{"compound": "TiNb2C2", "space_group": "C2/m", "method": "DFT (r2SCAN)", "calculated band gap Eg [eV]": 0.0}
{"compound": "orthorhombic Al4Cu3Ir", "space_group": "Cmmm", "method": "MACE-MPA-0 (machine-learned potential)", "arithmetic mean of the Voigt and Reuss shear moduli [GPa]": 43.72, "VRH Young's modulus [GPa]": 119.6, "Poisson's ratio νH in the Hill approximation": 0.368, "longitudinal wave velocity of the polycrystalline aggregate [km s⁻¹]": 5.228, "vt (polycrystal) [km s⁻¹]": 2.386, "Debye characteristic temperature from elastic data [K]": 338.2}
{"compound": "monoclinic C10H8CaO11Zn", "space_group": "P2/c", "method": "r2SCAN+rVV10", "Zn 3d electron count per atom (filled states)": 9.9, "VBM-referenced center of mass of the occupied Zn 3d partial DOS [eV]": -4.24, "H 1s electron count per atom (filled states)": 0.4, "VBM-referenced center of mass of the occupied H 1s partial DOS [eV]": -6.26, "C 2p electron count per atom (filled states)": 2.4, "VBM-referenced center of mass of the occupied C 2p partial DOS [eV]": -5.11}
{"compound": "orthorhombic SnNi2Pr2", "space_group": "Immm", "method": "DFT (r2SCAN)", "remark": "4f levels left out", "calculated band-gap energy (incl. SOC) [eV]": 0.00}
{"compound": "anatase (titanium dioxide)", "system": "F(O)-V(Ti) associate", "method": "hybrid DFT (HSE06)", "total magnetisation (charge state -3) [μB]": 0}
{"compound": "cubic V8O7", "space_group": "Fm-3m", "method": "DFT (r2SCAN)", "density [g/cc]": 5.66, "ΔE vs. competing phases [meV per atom]": 61, "energy of cohesion [eV atom⁻¹]": 5.86}
{"compound": "BaCaSi", "space_group": "P4/nmm", "system": "holes", "method": "r2SCAN + spin-orbit coupling", "remark": "The undoped crystal's own electrons and holes change the coefficient by 10 μV/K or more up to 10¹⁸ per cm³ at 300 K, up to 10²⁰ at 600 K and up to 10²⁰ at 900 K, and the second set's often at heavier doping and lower temperature too. Those values, of which some even have their sign reversed, hang on the gap, and on giving electrons and holes the same relaxation time. r2SCAN usually makes a gap too narrow. HSE06 gives these bands a gap of 0.44 eV", "Seebeck coefficient at 300 K and a carrier concentration of 1e+18 cm⁻³ [uV/K]": 298, "Seebeck coefficient at 300 K and a carrier concentration of 1e+19 cm⁻³ [uV/K]": 349, "Seebeck coefficient at 300 K and a carrier concentration of 1e+20 cm⁻³ [uV/K]": 180, "Seebeck coefficient at 300 K and a carrier concentration of 1e+21 cm⁻³ [uV/K]": 50}
{"compound": "monoclinic hafnia", "space_group": "P21/c", "system": "Mg(Hf)-Ta(Hf) associate", "method": "PBE0", "association energy (Mg(Hf)′′ + Ta(Hf)• ⇌ (Mg(Hf)-Ta(Hf))′, positive = bound) [eV]": 0.61, "association energy (Mg(Hf)′′ + Ta(Hf)× ⇌ (Mg(Hf)-Ta(Hf))′′, positive = bound) [eV]": 0.12, "association energy (Mg(Hf)′′ + Ta(Hf)′ ⇌ (Mg(Hf)-Ta(Hf))′′′, positive = bound) [eV]": -0.33}